First-principles data

1. InAlGa2Sb4 [Amm2]: DFT-PBEsol formation energy -0.09 eV per atom